Crystal, Space group, System, Theory, Result, lab value
RuRhGaGe, F-43m, -, DFT-r2SCAN, colour CIELAB (L*) 77; colour CIELAB (a*) -1; colour CIELAB (b*) -4; colour CIELAB (C*) 4, -
Zr2NiCu, P21/m, -, DFT-r2SCAN, "spin polarisation of the current, negative for the minority spin 0.00 %; lowest plasma frequency of any direction 2.23 eV; highest plasma frequency of any direction 2.88 eV; resistivity times mean free path 21.5 10⁻¹⁶ Ω m²; resistivity times mean free path, along the best axis 19.0 10⁻¹⁶ Ω m²; resistivity times mean free path, along the worst axis 28.5 10⁻¹⁶ Ω m²", -
1L WSi2N4/Pb (100), -, -, r2SCAN+rVV10, unrelaxed work of separation 0.288 J/m²; spacing 3.57 Å; work function of the contact 3.93 eV; change of vacuum level on adding the sheet -0.311 eV, -
KPb2Cl6, P42/mnm, -, r2SCAN+rVV10, states at the Fermi level per eV per atom of its element (Pb 6s) 0.34; states at the Fermi level per eV per atom of its element (Pb 6p) 0.029; states at the Fermi level per eV per atom of its element (Cl 3p) 0.29, -
FePt6Ag, P4/mmm, -, DFT-r2SCAN, mean Bader charge (Fe) 1.08 e; mean Bader charge (Pt) -0.23 e; mean Bader charge (Ag) 0.32 e, -
Yb2Pd3Ga9, C2/c, -, DFT-r2SCAN, interband ε2 (3 eV) 16; interband ε2 (5 eV) 8.0, -
Y2MgRh4P3, P-4m2, -, DFT-r2SCAN, states at the Fermi level per eV per atom of its element (Y 4d) 0.50; states at the Fermi level per eV per atom of its element (Rh 4d) 0.31; states at the Fermi level per eV per atom of its element (P 3p) 0.25, -
AgCdGaTe3, Cm, electrons, HSE06 + spin-orbit coupling, highest power factor over relaxation time (300 K) 5.8 ×10¹⁰ W/(m K² s); highest power factor over relaxation time (600 K) 19 ×10¹⁰ W/(m K² s); highest power factor over relaxation time (900 K) 32 ×10¹⁰ W/(m K² s), -
C11H16Cu3N6OS3, P-1, -, r2SCAN+rVV10, mean Bader basin volume (Cu) 13.4 Å³; mean Bader basin volume (C) 9.1 Å³; mean Bader basin volume (O) 13.6 Å³; mean Bader basin volume (N) 14.5 Å³; mean Bader basin volume (H) 6.6 Å³; mean Bader basin volume (S) 27.2 Å³, -
CrGe2, P6222, same cell size and shape as CrSi2, SevenNet-l3i5 (machine-learned potential), lowest optical phonon at the zone centre (negative if imaginary) 106.4 cm⁻¹, -
SnS2 (0001) covered by BaCO3 (001), -, -, r2SCAN+rVV10, work of separation 0.24 J/m²; shortest distance across 3.09 Å; interface dipole -0.81 eV, -
ordered W0.75Mo0.25SeS, P3m1, -, r2SCAN and r2SCAN+rVV10, highest polar longitudinal frequency 431 cm-1, -
TaIr2Cu, I4/mmm, -, DFT-r2SCAN, mean interband ε2 from 800 to 2500 nm 33, -
Y8Sn5Sb, I-4, -, DFT-r2SCAN, elastic constant (C16) -1.0 GPa, -
"Cmc21 Si2N2O(100) on P63/mmc WSe2(0001), fit 2", -, -, r2SCAN+rVV10, shortest distance across 2.88 Å, -
Ag3PO4, C2/c, -, DFT-r2SCAN, hole mass (at 21° from the normal to the ab plane) 1.2 m_e; hole mass (along b) 2.1 m_e; hole mass (at 21° from a) 2.3 m_e, -
Mg2Ir2B, Cmmm, -, DFT-r2SCAN, volume 14 Å³ per atom, -
W2Ru7Ni, P3m1, -, SevenNet-0 (machine-learned potential), volume 14 Å³ per atom, -
Ti3MoPd, Cmcm, -, DFT-r2SCAN, energy of formation -0.3 eV per atom, -
Cu2MnGeSe4, Pmn21, -, DFT-r2SCAN, energy of formation -0.5 eV per atom, -
LaP5O14, P21/c, -, DFT-r2SCAN, mean phonon frequency (La) 135 cm-1; mean phonon frequency (P) 638 cm-1; mean phonon frequency (O) 526 cm-1, -
Fe2RhPt6, C2/m, -, DFT-r2SCAN, states at Fermi level with spin-orbit coupling 0.83 per eV per atom; cohesive energy with spin-orbit coupling 5.25 eV/atom, -
ordered V2W0.5Mo2.5, P4/mmm, -, DFT-r2SCAN, elastic constant (C11) 430 GPa; elastic constant (C12) 160 GPa; elastic constant (C13) 158 GPa; elastic constant (C33) 432 GPa; elastic constant (C44) 53.6 GPa; elastic constant (C66) 62.4 GPa, -
fersmite (CaNb2O6), -, -, DFT-PBE, static permittivity 22, "static permittivity = 22.8 (298 K, component 11, at 5-500 kHz)"